Computed values

Within r²SCAN+rVV10 with HSE06 band edges, the cubic praseodymium nitride (100)/tetragonal bismuth oxyfluoride (001) heterojunction (remark: 4f levels left out) is found to have a valence band offset ΔE_v (positive if lower in BiOF) of 3.27 eV.

the rhombohedral sodium bifluoride (112̄0)/rhombohedral indium borate (101̄1) heterojunction was studied in r²SCAN+rVV10 with HSE06 band edges, where its valence band offset ΔE_v (positive if lower in InBO₃) equals -3.19 eV and its conduction band offset ΔE_c (positive if lower in InBO₃) equals 1.46 eV.

Within r²SCAN+rVV10 with HSE06 band edges, the perovskite potassium magnesium hydride (110)/tetragonal copper indium diselenide (110) heterojunction is found to have a valence band offset ΔE_v (positive if lower in CuInSe₂) of -2.20 eV and a conduction band offset ΔE_c (positive if lower in CuInSe₂) of 0.679 eV.

the tetragonal tin dioxide (100)/orthorhombic ruthenium diphosphide (010) heterojunction was studied in r²SCAN+rVV10 with HSE06 band edges, where its valence band offset ΔE_v (positive if lower in RuP₂) equals -1.96 eV and its conduction band offset ΔE_c (positive if lower in RuP₂) equals -0.15 eV.

Within r²SCAN+rVV10 with HSE06 band edges, the orthorhombic silicon diselenide (110)/tetragonal Ba₂OTe (001) heterojunction is found to have a valence band offset ΔE_v (positive if lower in Ba₂OTe) of -1.60 eV and a conduction band offset ΔE_c (positive if lower in Ba₂OTe) of -1.36 eV.

Within r²SCAN+rVV10 with HSE06 band edges, R-3m RbErO2(0001) on Pbam Pb3O4(110) (remark: 4f levels left out) is found to have a valence band offset ΔE_v (positive if lower in Pb₃O₄) of 0.995 eV and a conduction band offset ΔE_c (positive if lower in Pb₃O₄) of 4.34 eV.

P-4m2 Ga2AsP(100) [zincblende (110)] on I4/mmm Bi2O2Se(103) was studied in r²SCAN+rVV10 with HSE06 band edges, where its valence band offset ΔE_v (positive if lower in Bi₂O₂Se) equals 0.85 eV.

the tetragonal zirconia (001)/columbite calcium metaniobate (010) heterojunction was studied in r²SCAN+rVV10 with HSE06 band edges, where its valence band offset ΔE_v (positive if lower in CaNb₂O₆) equals 0.17 eV and its conduction band offset ΔE_c (positive if lower in CaNb₂O₆) equals 0.58 eV.

the tetragonal Ba₂OTe (001)/cubic cadmium selenide (110) heterojunction was studied in r²SCAN+rVV10 with HSE06 band edges, where its valence band offset ΔE_v (positive if lower in CdSe) equals 0.169 eV and its conduction band offset ΔE_c (positive if lower in CdSe) equals 1.19 eV.

Within r²SCAN+rVV10 with HSE06 band edges, the zircon-type zirconium silicate (100)/cubic gallium antimonide (110) heterojunction is found to have a valence band offset ΔE_v (positive if lower in GaSb) of -4.63 eV and a conduction band offset ΔE_c (positive if lower in GaSb) of 1.25 eV.

Within r²SCAN+rVV10 with HSE06 band edges, the triclinic HZO (001) [baddeleyite (001)]/orthorhombic Ta₃I₇ (001) heterojunction is found to have a valence band offset ΔE_v (positive if lower in Ta₃I₇) of -2.01 eV and a conduction band offset ΔE_c (positive if lower in Ta₃I₇) of 2.11 eV.

Within r²SCAN+rVV10 with HSE06 band edges, the tetragonal Ba₃In₂O₆ (001)/trigonal CaMg₂As₂ (101̄1) heterojunction is found to have a valence band offset ΔE_v (positive if lower in CaMg₂As₂) of -2.27 eV and a conduction band offset ΔE_c (positive if lower in CaMg₂As₂) of -1.99 eV.